compound & space group & case & method & remark & γ$_{surf}$ [J/m²] \\
\hline
TaW7 & Im-3m & (100) surface, ending in half a plane of W over TaW3 & DFT (r2SCAN) & - & 4.16 \\
Al$_4$NiY(112) surface & Cmcm, no. 63 & outermost layer Al, subsurface Ni & DFT (r2SCAN) & - & 1.40 \\
CaMnZnP2 & P3m1 & (11-20) surface & DFT (r2SCAN) & - & 0.98 \\
Ba5AuAg4 & P4/mmm & (110) surface, 5.6 Å film & r2SCAN+rVV10 & - & 0.53 \\
Ga$_2$Fe$_3$Mn$_3$(112) surface & Pmmm, no. 47 & - & DFT (r2SCAN) & - & 1.74 \\
chalcopyrite ZnGeSb$_2$(112) surface & - & - & r2SCAN+rVV10 & may be polar & 0.72 \\
Cu$_2$Pd$_6$Ge(10$\bar{1}$0) surface & P$\bar{6}$2m, no. 189 & film 12.5 angstroms in thickness & DFT-PBEsol & - & 1.63 \\
Ca4GeSe5 & I4 & (110) surface, ending in half a plane of GeSe over CaSe & r2SCAN+rVV10 & - & 0.67 \\
VCr$_2$O$_6$(210) surface & P4$_2$/mnm, no. 136 & - & DFT (r2SCAN) & - & 1.00 \\
Mn$_3$La$_2$O$_9$(001) surface & C2/m, no. 12 & - & DFT (r2SCAN) & - & 1.28 \\
CsLiSeO4 & F-43m & (110) surface, 5.8 Å film & DFT (r2SCAN) & - & 0.22 \\
Pr3Mo2N6 & I4/mmm & (103) surface & DFT (r2SCAN) & - & 1.35 \\
Pt$_8$Ir(001) surface & I4/mmm, no. 139 & film 3.9 angstroms in thickness & DFT-PBEsol & - & 2.29 \\
VTiO$_3$(11$\bar{2}$3) surface & R3c, no. 161 & - & r2SCAN+U+rVV10 & - & 1.81 \\
Co3Ni4Pt & Pmmm & (112) surface & DFT (r2SCAN) & - & 2.05 \\
ordered K$_{0.5}$Na$_{0.5}$CuTe(11$\bar{2}$0) surface & P$\bar{3}$m1, no. 164 & film 11.0 angstroms in thickness & PBEsol+D3(BJ) & doubtful: it includes the strain energy of another functional's geometry & 0.72 \\
AlCaSiN$_3$(100) surface & P2$_1$, no. 4 & outermost layer AlN, subsurface Ca & DFT (r2SCAN) & - & 1.64 \\
WVZr(010) surface & Imma, no. 74 & - & DFT (r2SCAN) & - & 2.56 \\
CrNa$_2$O$_4$(001) surface & Cmcm, no. 63 & outermost layer a half layer of Na, subsurface O & DFT (r2SCAN) & - & 0.43 \\
Ti$_8$O$_{15}$(1$\bar{2}$0) surface & P$\bar{1}$, no. 2 & outermost layer a half layer of O, subsurface O, O, a half layer of O and 2 O & r2SCAN+U & - & 0.89 \\
Pt$_3$Fe$_2$(100) surface & Fdd2, no. 43 & film 4.6 angstroms in thickness & MEAM (force field) & - & 2.07 \\
SrRuAlO6 & P312 & (11-20) surface, 5.0 Å film & MACE-MPA-0 (machine-learned potential) & - & 0.46 \\
Al$_5$Fe$_2$Ti(100) surface & I4/mmm, no. 139 & film 9.8 angstroms in thickness & DFT-PBEsol & - & 2.10 \\
LiGe(001) surface & I4$_1$/amd, no. 141 & - & DFT (r2SCAN) & - & 0.36 \\